According to LDA, Al₂C₄NbTi₅ [P3m1, trigonal] (remark: doubtful: it includes the strain energy of another functional's geometry) has a formation energy of -0.81 eV/atom. According to r²SCAN+rVV10, AsAuSn [C2, monoclinic] has a formation energy of -0.08 eV/atom. At the GGA-PBEsol level, ordered Ga₀.₂₅Al₀.₆₂₅In₀.₁₂₅N [Pm, monoclinic] shows a formation energy of -1.04 eV/atom. At the GGA-PBEsol level, ordered Al₀.₅Ga₀.₅SbO₄ [Cm, monoclinic] shows a formation energy of -1.77 eV/atom. According to r²SCAN, Ba₂LaZn₆ [P6/mmm, hexagonal] has a formation energy of -0.21 eV/atom. At the PET-OMat-S (machine-learned potential) level, LiNbIrIn [F-43m] shows a formation energy of -0.43 eV/atom. At the r²SCAN+rVV10 level, AgCl₆ThTl [P3̄1c, trigonal] shows a formation energy of -1.81 eV/atom. According to r²SCAN, Cs₂Np₂O₇ [C2/m, monoclinic] has a formation energy of -2.85 eV/atom. At the RPA@r²SCAN level, Li3As [Fm-3m] (remark: doubtful: it includes the strain energy of another functional's geometry) shows a formation energy of -0.79 eV/atom. Experiment gives Li3As (P63/mmc) a formation enthalpy of -340 kJ/mol, or -0.881 eV/atom. According to PET-OMAD-S (machine-learned potential), Ga4Al2BP7 [R3m] has a formation energy of -0.34 eV/atom. At the GGA-PBEsol level, Al₄MoTi₃ [C2, monoclinic] shows a formation energy of -0.29 eV/atom. At the r²SCAN level, fcc Ir [Fm3̄m, cubic] shows a formation energy of 0.00 eV/atom. According to TM, SrSiN2 [I-42d] has a formation energy of -1.25 eV/atom. At the WC level, FeMnMoZn [F4̄3m, cubic] shows a formation energy of 0.09 eV/atom. According to HSE, GePSc₄Se₂ [P2/m, monoclinic] has a formation energy of -1.63 eV/atom. At the AM05 level, AuS₂Sc [P3m1, trigonal] shows a formation energy of -1.01 eV/atom.